DFT results

B0.47N0.41H0.12 glass (mass density 2.816 g cm⁻³) | r2SCAN+rVV10 (remark: a learned potential made the glass; the glass is under strong stress) | minimum thermal conductivity κ_min at room temperature from the Cahill model 2.0 W/(m K) | glass-limit thermal conductivity from Cahill's formula for T ≫ Θ_D 4.6 W/(m K) | v_L 13.0 km/s | transverse speed of sound 7.69 km/s
ZrO2-doped SiO2 glass (12 mol% ZrO2) | r2SCAN+rVV10 (remark: a learned potential made the glass) | minimum thermal conductivity κ_min at room temperature from the Cahill model 0.93 W/(m K) | glass-limit thermal conductivity from Cahill's formula for T ≫ Θ_D 1.0 W/(m K) | v_L 5.24 km/s | transverse speed of sound 3.13 km/s
TiO2-Bi2O3 glass (molar ratio 80.2:19.8) | r2SCAN+rVV10 (remark: a learned potential made the glass) | minimum thermal conductivity κ_min at room temperature from the Cahill model 0.86 W/(m K) | glass-limit thermal conductivity from Cahill's formula for T ≫ Θ_D 0.95 W/(m K) | v_L 4.48 km/s | transverse speed of sound 2.45 km/s
amorphous Ta40Ba31Ti17Ge12 oxide | r2SCAN+rVV10 (remark: a learned potential made the glass) | minimum thermal conductivity κ_min at room temperature from the Cahill model 0.67 W/(m K) | glass-limit thermal conductivity from Cahill's formula for T ≫ Θ_D 0.71 W/(m K) | v_L 3.84 km/s | transverse speed of sound 1.99 km/s
Te45Ge44Se11 glass | r2SCAN+rVV10 (remark: a learned potential made the glass; its conductivities tend to be high) | minimum thermal conductivity κ_min at room temperature from the Cahill model 0.29 W/(m K) | glass-limit thermal conductivity from Cahill's formula for T ≫ Θ_D 0.30 W/(m K) | v_L 2.49 km/s | transverse speed of sound 1.38 km/s
amorphous Si89Sr11 oxide | r2SCAN+rVV10 (remark: a learned potential made the glass) | minimum thermal conductivity κ_min at room temperature from the Cahill model 0.97 W/(m K) | glass-limit thermal conductivity from Cahill's formula for T ≫ Θ_D 1.1 W/(m K) | v_L 5.42 km/s | transverse speed of sound 3.28 km/s
amorphous Si61P25Al14 oxide | r2SCAN+rVV10 (remark: a learned potential made the glass; the cells have voids) | minimum thermal conductivity κ_min at room temperature from the Cahill model 0.99 W/(m K) | glass-limit thermal conductivity from Cahill's formula for T ≫ Θ_D 1.1 W/(m K) | v_L 5.41 km/s | transverse speed of sound 3.30 km/s
SnO2-ZnO-Ga2O3 glass (molar ratio 45.6:43.3:11.1) | r2SCAN+rVV10 (remark: a learned potential made the glass) | minimum thermal conductivity κ_min at room temperature from the Cahill model 0.98 W/(m K) | glass-limit thermal conductivity from Cahill's formula for T ≫ Θ_D 1.1 W/(m K) | v_L 5.27 km/s | transverse speed of sound 2.69 km/s
Al2O3-B2O3 glass (50 mol% B2O3, balance Al2O3) | r2SCAN+rVV10 (remark: a learned potential made the glass) | minimum thermal conductivity κ_min at room temperature from the Cahill model 1.3 W/(m K) | glass-limit thermal conductivity from Cahill's formula for T ≫ Θ_D 1.5 W/(m K) | v_L 6.48 km/s | transverse speed of sound 3.66 km/s
amorphous Si90H10 at 2.382 g/cm³ | r2SCAN+rVV10 (remark: a learned potential made the glass) | minimum thermal conductivity κ_min at room temperature from the Cahill model 1.1 W/(m K) | glass-limit thermal conductivity from Cahill's formula for T ≫ Θ_D 1.4 W/(m K) | v_L 7.77 km/s | transverse speed of sound 4.37 km/s
Se43S30As27 glass | r2SCAN+rVV10 (remark: a learned potential made the glass; its conductivities tend to be high) | minimum thermal conductivity κ_min at room temperature from the Cahill model 0.27 W/(m K) | glass-limit thermal conductivity from Cahill's formula for T ≫ Θ_D 0.27 W/(m K) | v_L 2.23 km/s | transverse speed of sound 1.17 km/s
amorphous Si95Zr5 oxynitride with 40% N | r2SCAN+rVV10 (remark: a learned potential made the glass; the cells have voids) | minimum thermal conductivity κ_min at room temperature from the Cahill model 1.2 W/(m K) | glass-limit thermal conductivity from Cahill's formula for T ≫ Θ_D 1.5 W/(m K) | v_L 7.26 km/s | transverse speed of sound 4.23 km/s
HfO2-TiO2 glass (29 mol% TiO2, balance HfO2) | r2SCAN+rVV10 (remark: a learned potential made the glass) | minimum thermal conductivity κ_min at room temperature from the Cahill model 0.96 W/(m K) | glass-limit thermal conductivity from Cahill's formula for T ≫ Θ_D 1.1 W/(m K) | v_L 4.92 km/s | transverse speed of sound 2.58 km/s
amorphous In39Ga30Zn19Sn12 oxide | r2SCAN+rVV10 (remark: a learned potential made the glass) | minimum thermal conductivity κ_min at room temperature from the Cahill model 0.93 W/(m K) | glass-limit thermal conductivity from Cahill's formula for T ≫ Θ_D 1.0 W/(m K) | v_L 4.99 km/s | transverse speed of sound 2.57 km/s
Te52Si48 glass | r2SCAN+rVV10 (remark: a learned potential made the glass; its conductivities tend to be high) | minimum thermal conductivity κ_min at room temperature from the Cahill model 0.32 W/(m K) | glass-limit thermal conductivity from Cahill's formula for T ≫ Θ_D 0.33 W/(m K) | v_L 2.80 km/s | transverse speed of sound 1.57 km/s
Hf0.92Al0.08O1.26N0.47 glass | r2SCAN+rVV10 (remark: a learned potential made the glass) | minimum thermal conductivity κ_min at room temperature from the Cahill model 0.90 W/(m K) | glass-limit thermal conductivity from Cahill's formula for T ≫ Θ_D 1.0 W/(m K) | v_L 4.74 km/s | transverse speed of sound 2.44 km/s